Simulation summary

Formula & Symmetry & Theory & Remark & Net magnetic moment [μB per formula unit] \\
\hline
GaRh3O6 & R3 & r2SCAN & - & 0.00 \\
VPtTe4 & P2/m & rVV10 & other calculations of this phase find no net moment & 1.58 \\
MnMo4 & R-3m & HSE06 & not the ground state & 3.78 \\
CaNiF6 & R-3m & r2SCAN & - & 0.00 \\
Gd$_{3}$N$_{2}$S & P$\bar{3}$m1 & r2SCAN & - & 7.11 \\
AsMgRh$_{2}$ & Fm$\bar{3}$m & r2SCAN & - & 1.0 \\
KFeF$_{3}$ (potassium trifluoroferrate(II)) & Cmmm & r²SCAN+U & - & 0.00 \\
Li$_{2}$GeO$_{3}$ (lithium metagermanate) & Aem2 & PBE & - & 0.00 \\
H$_{3}$TcTi & P4/nmm & r2SCAN & - & 0.00 \\
NaP$_{2}$S$_{6}$Sb & R3 & r²SCANh & - & 0.00 \\
Al$_{3}$AuTh$_{2}$ & P6/mmm & r2SCAN & - & 0.00 \\
Cd$_{3}$Pr & R$\bar{3}$m & LDA & - & 0.00 \\